Calculated properties

Compound & Symmetry & Case & Method & Remark & Result \\
\hline
orthorhombic MgPd$_{2}$Au$_{5}$ & Pbam & - & r2SCAN & - & atomic volume 16.7 Å3/atom \\
monoclinic AcRuO$_{4}$Cl & C2/m & - & r2SCAN & - & atomic volume 20.6 Å3/atom \\
tetragonal AgCu$_{2}$PS$_{4}$ & I-42m & - & r2SCAN & - & Ag-projected mean phonon frequency 71 1/cm; Cu-projected mean phonon frequency 110 1/cm; P-projected mean phonon frequency 373 1/cm; S-projected mean phonon frequency 268 1/cm \\
tetragonal BaAu$_{2}$BiSb & P4/nmm & - & r2SCAN+rVV10 & - & interband imaginary permittivity ε″ at 0.5 eV 23; interband imaginary permittivity ε″ at 0.75 eV 24; interband imaginary permittivity ε″ at 1 eV 17; interband imaginary permittivity ε″ at 1.25 eV 16; interband imaginary permittivity ε″ at 1.5 eV 15; interband imaginary permittivity ε″ at 2 eV 18 \\
monoclinic Tl$_{3}$PmDy$_{2}$S$_{6}$ & C2/m & - & r2SCAN+rVV10 & 4f levels left out & energy above the ground-state hull 2 meV atom⁻¹; crystallographic density D$_{x}$ 6.75 g cm⁻³; E$_{form}$ (SOC) -1.687 eV per atom \\
orthorhombic LaIrSe$_{3}$ & Pnma & - & r2SCAN & - & electron effective mass 0.68 m0 \\
orthorhombic CdSnSbAs & I2$_{1}$2$_{1}$2$_{1}$ & - & r2SCAN+rVV10 & - & zz component of the Cd electric-field-gradient tensor in its principal axis system -2.11 ×10²¹ V/m²; quadrupole asymmetry parameter for cadmium 0.50; zz component of the Sn electric-field-gradient tensor in its principal axis system -3.11 ×10²¹ V/m²; quadrupole asymmetry parameter for tin 0.63; zz component of the Sb electric-field-gradient tensor in its principal axis system -24.6 ×10²¹ V/m²; quadrupole asymmetry parameter for antimony 0.73 \\
pyrochlore thallium metaniobate & - & - & r2SCANh & - & electronic contribution to the dielectric constant 6.54; frequency of the lowest-lying optic mode at the zone centre -118 1/cm; max. Gamma-point phonon frequency (incl. LO/TO splitting) 849 1/cm \\
orthorhombic V$_{5}$Ge & Cmmm & - & r2SCAN & - & DOS at E$_{F}$ 0.87 per eV per atom \\
Mg4ZrN4 & P-1 & interstitial Zr & DD-RSH-CAM & - & (+4/+3) thermodynamic transition level above the valence band edge 1.93 eV; (+4/+3) thermodynamic transition level below the conduction band edge 0.92 eV \\
rhombohedral CoPdGe$_{2}$Si$_{2}$ & R3m & - & MACE-MPA-0 (machine-learned potential) & without LO-TO splitting & highest phonon wavenumber at q = 0 (without LO–TO splitting) 284 1/cm \\
Al/Si junction, Al(001) on Si(001), with substitutional C on the Si site at the interface & - & 0.42×10¹⁴ atoms/cm² & r2SCAN & an idealized interface; this method failed its lab check & change in the conduction-band Schottky barrier with dopant segregation (doped − undoped) 0.02 eV \\